DFT results

formula  space group  method  result
Sr2TeO5  Cmcm  r2SCAN meta-GGA  Te 5s orbital occupancy per atom 0.7; normalized first moment of the occupied Te 5s projected density of states about the VBM -8.92 eV; Te 5p orbital occupancy per atom 1.3; normalized first moment of the occupied Te 5p projected density of states about the VBM -4.73 eV; O 2p orbital occupancy per atom 5.1; normalized first moment of the occupied O 2p projected density of states about the VBM -1.78 eV
K2Rh2NpS6  C2/m  r2SCAN meta-GGA  K 3p orbital occupancy per atom 6.0; normalized first moment of the occupied K 3p projected density of states about the VBM -14.39 eV; Rh 4d orbital occupancy per atom 7.8; normalized first moment of the occupied Rh 4d projected density of states about the VBM -2.74 eV; Np 6d orbital occupancy per atom 2.4; Np 5f orbital occupancy per atom 4.0
half-Heusler SnIrTi  -  r2SCAN meta-GGA  Ti 3d orbital occupancy per atom 2.7; occupied Ti 3d band centre relative to EF -1.67 eV; Ir 5d orbital occupancy per atom 8.1; occupied Ir 5d band centre relative to EF -2.82 eV; Sn 5s orbital occupancy per atom 1.4; occupied Sn 5s band centre relative to EF -7.75 eV
Zr3Ni2CuAl3  P-62m  r2SCAN meta-GGA  Al 3p orbital occupancy per atom 2.5; occupied Al 3p band centre relative to EF -3.10 eV
K3TeF7  Cm  r2SCAN meta-GGA  K 3p orbital occupancy per atom 6.0; normalized first moment of the occupied K 3p projected density of states about the VBM -11.24 eV; Te 5s orbital occupancy per atom 1.7; normalized first moment of the occupied Te 5s projected density of states about the VBM -7.96 eV; Te 5p orbital occupancy per atom 1.4; normalized first moment of the occupied Te 5p projected density of states about the VBM -5.61 eV
CsTl2(CO3)2  P-1  r2SCAN meta-GGA  Cs 5p orbital occupancy per atom 6.0; occupied Cs 5p band centre relative to EF -7.08 eV; Tl 6s orbital occupancy per atom 1.5; occupied Tl 6s band centre relative to EF -3.85 eV; Tl 6p orbital occupancy per atom 0.8; occupied Tl 6p band centre relative to EF -4.41 eV
Ba2Zn4InGe3  P-4m2  r2SCAN meta-GGA  In 5p orbital occupancy per atom 2.7; occupied In 5p band centre relative to EF -2.80 eV; Ge 4s orbital occupancy per atom 1.7; occupied Ge 4s band centre relative to EF -8.32 eV; Ge 4p orbital occupancy per atom 3.9; occupied Ge 4p band centre relative to EF -2.45 eV
CrVSe3  R-3  r2SCAN meta-GGA  Cr 3d orbital occupancy per atom 4.8; occupied Cr 3d band centre relative to EF -2.46 eV; V 3d orbital occupancy per atom 3.7; occupied V 3d band centre relative to EF -1.88 eV; Se 4p orbital occupancy per atom 4.6; occupied Se 4p band centre relative to EF -3.20 eV
NpBiCeN2  I4mm  r2SCAN meta-GGA  Bi 6p orbital occupancy per atom 3.5; occupied Bi 6p band centre relative to EF -1.71 eV; Np 6d orbital occupancy per atom 1.9; occupied Np 6d band centre relative to EF -3.45 eV; Np 5f orbital occupancy per atom 3.8; occupied Np 5f band centre relative to EF -1.39 eV
Ir3CaBa2O12  C2/m  r2SCAN meta-GGA  Ba 5p orbital occupancy per atom 5.9; occupied Ba 5p band centre relative to EF -11.73 eV; Ir 5d orbital occupancy per atom 6.1; occupied Ir 5d band centre relative to EF -4.88 eV; O 2p orbital occupancy per atom 4.9; occupied O 2p band centre relative to EF -3.36 eV
BaHgSnSe4  Ama2  r2SCAN+rVV10  Sn 5p orbital occupancy per atom 2.1; Se 4p orbital occupancy per atom 4.8; normalized first moment of the occupied Se 4p projected density of states about the VBM -1.77 eV
Yb2Cu3Te4O12Cl4  P-1  r2SCAN+U+rVV10  Yb 5d orbital occupancy per atom 1.1; normalized first moment of the occupied Yb 5d projected density of states about the VBM -3.57 eV; Yb 4f orbital occupancy per atom 13; normalized first moment of the occupied Yb 4f projected density of states about the VBM -1.49 eV; Cu 3d orbital occupancy per atom 9.2; normalized first moment of the occupied Cu 3d projected density of states about the VBM -3.33 eV
LaMgB  Cmcm  r2SCAN meta-GGA  La 5d orbital occupancy per atom 2.4; occupied La 5d band centre relative to EF -1.67 eV; La 4f orbital occupancy per atom 0.1; occupied La 4f band centre relative to EF -1.42 eV; B 2p orbital occupancy per atom 2.4; occupied B 2p band centre relative to EF -3.38 eV
In5Ir9B4  P-62m  r2SCAN meta-GGA  B 2p orbital occupancy per atom 2.5; occupied B 2p band centre relative to EF -5.08 eV
ZrNi4Ge2  P42/mnm  r2SCAN meta-GGA  Zr 4d orbital occupancy per atom 3.1; occupied Zr 4d band centre relative to EF -2.63 eV; Ni 3d orbital occupancy per atom 8.9; occupied Ni 3d band centre relative to EF -2.08 eV; Ge 4s orbital occupancy per atom 1.4; occupied Ge 4s band centre relative to EF -9.83 eV
Al5Ti3  Cmmm  r2SCAN meta-GGA  Ti 3d orbital occupancy per atom 3.0; occupied Ti 3d band centre relative to EF -1.55 eV; Al 3p orbital occupancy per atom 2.3; occupied Al 3p band centre relative to EF -3.51 eV
BiSn2Sc6Te3  C2/m  r2SCAN+rVV10  Te 5p orbital occupancy per atom 4.7; occupied Te 5p band centre relative to EF -4.15 eV
Sr2Zn4InGa3  P-4m2  r2SCAN meta-GGA  Zn 3d orbital occupancy per atom 10; occupied Zn 3d band centre relative to EF -7.44 eV; In 5s orbital occupancy per atom 1.4; occupied In 5s band centre relative to EF -5.58 eV; In 5p orbital occupancy per atom 2.7; occupied In 5p band centre relative to EF -2.85 eV
V2HfO7  Pa-3  r2SCAN meta-GGA  Hf 5d orbital occupancy per atom 1.6; normalized first moment of the occupied Hf 5d projected density of states about the VBM -2.97 eV; V 3d orbital occupancy per atom 2.9; normalized first moment of the occupied V 3d projected density of states about the VBM -3.12 eV; O 2p orbital occupancy per atom 4.8; normalized first moment of the occupied O 2p projected density of states about the VBM -1.99 eV
Y6SnAs2Se3  C2/m  r2SCAN+rVV10  Y 4d orbital occupancy per atom 2.0; Sn 5s orbital occupancy per atom 1.3; occupied Sn 5s band centre relative to EF -7.57 eV; Sn 5p orbital occupancy per atom 3.2; occupied Sn 5p band centre relative to EF -1.84 eV; As 4s orbital occupancy per atom 1.5
RuNiAs6  C2/m  r2SCAN meta-GGA  Ni 3d orbital occupancy per atom 8.7; occupied Ni 3d band centre relative to EF -2.84 eV; Ru 4d orbital occupancy per atom 7.4; occupied Ru 4d band centre relative to EF -2.45 eV; As 4s orbital occupancy per atom 1.7; occupied As 4s band centre relative to EF -11.11 eV
Cs2KUF8  I-4m2  r2SCAN+U  U 5f orbital occupancy per atom 2.3; normalized first moment of the occupied U 5f projected density of states about the VBM -2.21 eV; F 2p orbital occupancy per atom 5.6; normalized first moment of the occupied F 2p projected density of states about the VBM -3.25 eV
Ti4InC2Se  P-6m2  r2SCAN meta-GGA  Ti 3d orbital occupancy per atom 2.8; occupied Ti 3d band centre relative to EF -2.57 eV; In 5s orbital occupancy per atom 1.2; occupied In 5s band centre relative to EF -5.38 eV; In 5p orbital occupancy per atom 2.3; occupied In 5p band centre relative to EF -2.68 eV
Rh6HfAs4  P-6m2  r2SCAN meta-GGA  As 4p orbital occupancy per atom 3.4; occupied As 4p band centre relative to EF -5.27 eV
MoTl2CsBr6  P21/c  r2SCAN+U+rVV10  Cs 5p orbital occupancy per atom 6.0; normalized first moment of the occupied Cs 5p projected density of states about the VBM -7.63 eV; Tl 6s orbital occupancy per atom 1.9; normalized first moment of the occupied Tl 6s projected density of states about the VBM -3.84 eV; Tl 6p orbital occupancy per atom 0.9; Mo 4d orbital occupancy per atom 4.6
AuRb5P2  P63/mmc  r2SCAN+rVV10  Rb 4p orbital occupancy per atom 6.0; normalized first moment of the occupied Rb 4p projected density of states about the VBM -12.56 eV; Au 5d orbital occupancy per atom 9.7; normalized first moment of the occupied Au 5d projected density of states about the VBM -4.14 eV; P 3p orbital occupancy per atom 4.6; normalized first moment of the occupied P 3p projected density of states about the VBM -1.14 eV
ZnCu2La3  Cmmm  r2SCAN meta-GGA  Zn 3d orbital occupancy per atom 9.9; occupied Zn 3d band centre relative to EF -7.20 eV
Sr2FeP3O12  C2/c  r2SCAN+U  Fe 3d orbital occupancy per atom 5.6; normalized first moment of the occupied Fe 3d projected density of states about the VBM -5.89 eV; P 3p orbital occupancy per atom 1.0; normalized first moment of the occupied P 3p projected density of states about the VBM -4.71 eV; O 2p orbital occupancy per atom 5.0; normalized first moment of the occupied O 2p projected density of states about the VBM -2.61 eV
C15H9ClO2  P-1  r2SCAN+rVV10  C 2p orbital occupancy per atom 2.7; normalized first moment of the occupied C 2p projected density of states about the VBM -5.16 eV; H 1s orbital occupancy per atom 0.7; normalized first moment of the occupied H 1s projected density of states about the VBM -6.15 eV; O 2p orbital occupancy per atom 4.2; normalized first moment of the occupied O 2p projected density of states about the VBM -4.35 eV
BaSc2O4  Pnma  r2SCAN meta-GGA  Ba 5p orbital occupancy per atom 5.9; normalized first moment of the occupied Ba 5p projected density of states about the VBM -10.46 eV; Sc 3d orbital occupancy per atom 1.2; normalized first moment of the occupied Sc 3d projected density of states about the VBM -2.12 eV; O 2p orbital occupancy per atom 5.1; normalized first moment of the occupied O 2p projected density of states about the VBM -1.63 eV
AuMg3Ca4  P4/mmm  r2SCAN meta-GGA  Au 5d orbital occupancy per atom 9.9; occupied Au 5d band centre relative to EF -4.61 eV
FeRb2Cl4  I4/mmm  r2SCAN+U+rVV10  Rb 4p orbital occupancy per atom 6.0; normalized first moment of the occupied Rb 4p projected density of states about the VBM -9.64 eV; Fe 3d orbital occupancy per atom 6.2; normalized first moment of the occupied Fe 3d projected density of states about the VBM -3.52 eV; Cl 3p orbital occupancy per atom 5.7; normalized first moment of the occupied Cl 3p projected density of states about the VBM -2.29 eV